Calculated properties

| crystal | space group | case | method | remark | result |
|---|---|---|---|---|---|
| ordered Hf2NiAs0.5P0.5 | Pm | - | r2SCAN | - | absorption of a small sphere in water (400 to 700 nm) 14 μm²/μm³; absorption of a small sphere in water (700 to 1350 nm) 6.9 μm²/μm³ |
| ZnPt3Y3 | Cmcm | - | r2SCAN | - | theoretical band gap with spin-orbit coupling 0.00 eV |
| PdCaP2O6 | R3 | - | PBEsol | doubtful | static permittivity 6.3 |
| Ga2ZnS4 | P-42m | Co substituting for Zn, in the growth environment that most promotes this defect | r²SCAN with HSE06 band edges | further charges may be stable | formation energy with Fermi level at valence band top (charge +2) 0.19 eV; formation energy with Fermi level at valence band top (charge +1) -0.61 eV; formation energy with Fermi level at valence band top (charge 0) -0.01 eV; formation energy with Fermi level at valence band top (charge -1) 2.62 eV; formation energy with Fermi level at valence band top (charge -2) 6.72 eV |